Formula	Symmetry	Method	Calculated fundamental gap at the DD-RSH-CAM level [eV]
Mg11Al2O2(NH)2(CN2)9Cl2	P-3m1	DD-RSH-CAM	2.29